DFT results

Crystal; Symmetry; Functional; Result
Au1 In1 Te4 Zn2; I-42m; r²SCAN+rVV10; "volumetric mass density 6.51 g/cm³; energy above the convex hull of competing phases 36 meV atom⁻¹; energy of cohesion 2.84 eV atom⁻¹"
TiNbZn6; P4/mmm; r2SCAN; electrical resistivity at 300 K 24.0 μΩ cm